Q: What does DFT-r2SCAN give for CeTi4N6 (Cmcm)?
A: The unit cell volume is 467.3 Å³ and the number of atoms in the cell is 44.

Q: What does SevenNet-l3i5 (machine-learned potential) give for HfZrTiN3 (No. 44)?
A: The cell volume (Z = 2) is 135.2 Å³.

Task: estimate the DFT-PBEsol result for germanium (No. 194).
Answer: cell volume V (4 atoms) 74.13 Å³

Task: estimate the revPBE result for LaRh3B (Pm-3m).
Answer: unit cell volume (Z = 1) 80.34 Å³

Task: estimate the MACE-MPA-0 (machine-learned potential) result for Co4Cu (No. 166).
Answer: unit cell volume (hexagonal axes) 166.5 Å³ and number of atoms in the cell 15

Q: What does DFT-r2SCAN give for Nb2CH (P3m1)?
A: The conventional cell volume is 44.60 Å³ and the number of formula units Z is 1.

Task: estimate the DFT-r2SCAN result for RbGdIn2I6 (No. 146).
Answer: unit cell volume (hexagonal axes, 30 atoms) 1459 Å³

Q: What does EAM (force field) give for Pd3Cu (No. 194)?
A: The unit cell volume is 113.5 Å³ and the number of formula units Z is 2.